Simulation summary

formula  space group  functional  remark  magnetic moment per formula unit [μB]
CaNi2(P2O7)2  P1  r2SCAN+U  -  0.00
tetragonal PbZn$_{6}$Ga$_{8}$Se$_{20}$  I$\bar{4}$, tetragonal  r2SCAN+rVV10  -  0.00
gamma-pentaniobium trisilicide  -  r²SCAN  -  0.00
Li2SrAs2  I4/mmm  PBE  -  0.00
monoclinic Sc$_{5}$Se$_{6}$  C2/m, monoclinic  r2SCAN+rVV10  -  0.00
rhombohedral Sc$_{2}$FeVO$_{6}$  R3, rhombohedral  PBEsol  doubtful; another spin order may be lower  3.0
trigonal In$_{2}$Zr$_{4}$N$_{5}$  P$\bar{3}$m1, trigonal  r²SCAN  -  0.00
MnTiCl6  R-3  HSE06  another spin order may be lower  5.00
MnGeO3  R3c  r2SCAN+U  -  0.00
tetragonal KY$_{2}$AuO$_{5}$  P4/mbm, tetragonal  r²SCAN  -  0.00
tetragonal K$_{2}$ZnSb$_{4}$  I$\bar{4}$2d, tetragonal  r2SCAN+rVV10  -  0.00
rhombohedral YZn$_{3}$CoO$_{6}$  R3m, rhombohedral  PBE+U  -  0.00
orthorhombic Al$_{7}$HfTa$_{16}$O$_{48}$  Fmmm, orthorhombic  r2SCANh  -  1.00
cubic MgCoMo$_{4}$O$_{8}$  F$\bar{4}$3m, cubic  r²SCAN  -  0.00
orthorhombic RbN$_{2}$  Immm, orthorhombic  r²SCAN  -  0.00
trigonal MgInMnCl$_{6}$  P312, trigonal  vdW-DF2  another spin order may be lower  4.30
orthorhombic C$_{3}$S$_{2}$Cl$_{4}$  Cmcm, orthorhombic  r2SCAN+D4  -  0.00
monoclinic VWAs$_{4}$  C2/m, monoclinic  OFR2  -  0.00
monoclinic CaLaCuFeO$_{6}$  Pc, monoclinic  r2SCAN+U  -  0.00
rhombohedral Sc$_{2}$Fe$_{3}$Ir  R$\bar{3}$m, rhombohedral  LDA  -  4.47
cubic double perovskite strontium chromium rhenium oxide  -  r²SCAN  doubtful  1.0
orthorhombic TaIrBe  Pnma, orthorhombic  r²SCAN  -  0.00
NbMo2In9  Fmmm  WC  another spin order may be lower  1.59
Cu3CrS4  P-43m  r²SCAN  -  1.00